According to r²SCANh, of the electrons alone, at long wavelengths, NaAuGa2S4 in Cm has a birefringence of 0.268 and a refractive index of 2.171.

At the r²SCAN+rVV10 level, I4/mcm Ta2Ni(110) on P42/nmc HfO2(001) shows a shortest distance across of 2.06 Å and an interface dipole of -0.375 eV.

According to r2SCAN meta-GGA, hexagonal Y5Sn3Ge in P6_3/mcm has a nearest neighbours (Y–Ge) of 2.84 Å and a nearest neighbours (Y–Sn) of 3.18 Å.

According to r²SCAN+rVV10, tetragonal ZnGeAs2(100) on a tetragonal BaTiO3(100) substrate, coincidence cell 2 has a work of separation of 1.22 J/m², a shortest distance across of 1.78 Å and an interface dipole of -0.0914 eV.

At the SOGGA level, cubic Cs3NaTe in Pm-3m (remark: without LO-TO splitting) shows a highest zone-center phonon frequency of 89 cm-1.

According to r²SCAN+rVV10, triclinic CuAlCOCl4 in P-1 has a calculated least direct gap of 4.05 eV.

According to HSEsol, tetragonal CoNi2Ga3(101) in P4/mmm (10.7-Å-thick slab) has a work function of 4.33 eV.

According to HSE06 hybrid DFT, the C 1s core level of 2H-SiC in P63mc has a binding energy from the valence band top of 280.93 eV.

At the r2SCAN meta-GGA level, tetragonal Dy5InGe2 in I4/mcm shows a volume of 26.3 Å³/atom.

According to HSE06 hybrid DFT, C16H18N2Zn in P-1 has a calculated band gap of 2.59 eV.

According to r2SCAN meta-GGA, trigonal YGeTaO6 in P-31m has a volume of 12.3 Å³/atom.

According to r2SCAN meta-GGA, rhombohedral Tl2Mo9S11 in R-3 has a states at the Fermi level of 0.38 per eV per atom.

According to HSE06 hybrid DFT, the Ta–vacancy complex (Ta_Hf–V_Hf) in ordered Hf0.5Zr0.5O2 in Pc (ordered mixed crystal) (remark: the host may rearrange around Ta_Hf–v_Hf(0); the host may rearrange around v_Hf(-1); v_Hf can rearrange into a lower defect) has a binding energy (positive if they attract) (Ta_Hf(+1) + v_Hf(-1) → Ta_Hf–v_Hf(0)) of 0.41 eV.

At the r2SCAN meta-GGA level, hexagonal Ti3Co2Au3 in P-62m (external pressure of 4 GPa) shows a change in volume of -2.141 %.

At the DD-RSH-CAM level, F at the O position (F_O) in orthorhombic Bi2O2(SeO4) in Ccce (Wyck. 8h, x/a = 0.25, y/b = 0, z/c = 0.01) shows a transition level above valence band (+1/-1) of 3.17 eV and a transition level below conduction band (+1/-1) of 1.16 eV.

At the r²SCAN with HSE06 band edges level, WIr3 on Si(110) (remark: this method failed its lab check) shows an electron barrier of 0.47 eV and a hole barrier of 0.65 eV.

According to HSE06 hybrid DFT, tetragonal RbBC4N4 in I4_1/a has a calculated least direct gap of 7.91 eV.

According to r²SCAN+rVV10, rhombohedral ordered Sr0.5Ca0.5Se0.5S0.5 in R3m has a mean phonon frequency (Sr) of 125 cm-1, a mean phonon frequency (Ca) of 176 cm-1, a mean phonon frequency (Se) of 131 cm-1 and a mean phonon frequency (S) of 204 cm-1.

At the HSE06 hybrid DFT level, trigonal Si5C in P3m1 ((0001) biaxial strain, ε∥ = +1.6%, ε⊥ = 0) (remark: without LO-TO splitting) shows a highest zone-center phonon frequency of 747 cm-1.

According to HSE06 hybrid DFT, orthorhombic Ti5Sn(100) in Cmmm (6.0-Å-thick slab) (remark: doubtful: it includes the strain energy of another functional's geometry) has a surface energy of 1.85 J/m2.

At the r²SCAN+SOC level, hexagonal ordered Ba0.5Sr0.5 in P6_3/mmc shows a formation energy of 0.02 eV/atom.

According to DFT (PBEsol), orthorhombic NbVFe in Imma (-2.4% equibiaxial strain in (010)) (remark: without LO-TO splitting) has a highest zone-center phonon frequency of 405 cm-1.

At the r²SCAN+rVV10 level, Te-I (temp. 300 K) shows a lattice thermal conductivity of 1.6 W/(m K), an isotopically pure lattice thermal conductivity of 1.6 W/(m K), a lattice thermal conductivity in 100 nm grains of 1.2 W/(m K), a lattice thermal diffusivity of 1.4 mm²/s, an isochoric heat capacity of 1.19 MJ/(m³ K) and a heat capacity weighted anharmonic linewidth percent of frequency of 2.1. In the lab, it shows a thermal conductivity of 2 W/(m K) (298 K, approximate value).

According to HSE06+SOC, CB electrons in monoclinic Bi3AsTe3 in P2_1/m has a highest power factor over relaxation time (300 K) of 18 ×10¹⁰ W/(m K² s), a highest power factor over relaxation time (600 K) of 53 ×10¹⁰ W/(m K² s) and a highest power factor over relaxation time (900 K) of 80 ×10¹⁰ W/(m K² s).

At the r2SCAN meta-GGA level, tetragonal Hf2NbOs4Ga in P4/mmm shows a formation energy of -0.50 eV/atom.

According to DD-PBE0, cubic Ag3TlZrS4 in P-43m (-0.5% equibiaxial strain in (001)) has a calculated smallest direct gap of 3.659 eV.

At the PBEsol+D3(BJ) level, tetragonal Ba2Sr2P2O in I4/mmm (+2% equibiaxial strain in (001)) shows an energy relative to the unstrained cell of 8.168 meV/atom and a mean in-plane stress, positive in tension of 2.427 GPa.

According to r2SCAN meta-GGA, Zn2Sb in C2/m has a volume of 19.9 Å³/atom.

According to r²SCAN+rVV10, orthorhombic Zr3CO4 in Pnma has a formation energy of -2.89 eV/atom.

At the r²SCAN+rVV10 shifted to the HSE06 gap level, trigonal Li2PaBr6 in P-31m shows a refractive index at long wavelengths of 1.81, an electronic permittivity of 3.29, a refractive index at 589 nm of 1.84, a birefringence at long wavelengths of 0.035, a birefringence at 589 nm of 0.038 and a Abbe number of 38.

According to r²SCAN+U, MnFe3(PO4)4 in Pc has an energy above hull of 7 meV/atom and a density of 3.63 g/cm³.

At the r²SCAN+rVV10 level, trigonal CrTi2O7 in P-3 shows a density of 3.63 g/cm³ and a cohesive energy of 6.01 eV/atom.